Calculated properties

formula  symmetry  system  method  result
MnAu₂Ga  Fm3̄m, no. 225  (1 1 0) face, 8.9 Å thin film  PBEsol+DMFT  largest local d moment surviving at long times in the paramagnet 3.983 Bohr magnetons; largest equal-time local magnetic moment of any d shell 4.052 Bohr magnetons
Cu2MnGaS4  I-42m  (001) surface, ending in half a plane of Cu over 2 S  r2SCAN meta-GGA  WF 5.9 eV
RbHS  Cmcm, no. 63  pressure: 3 GPa, input structure: Ama2  DFT-LDA  relative enthalpy ΔH vs. the Cmcm polymorph -0.020 meV per atom
Sn2AsP  Amm2  -  r2SCAN meta-GGA  N(E_F) including spin-orbit coupling 0.27 per eV per atom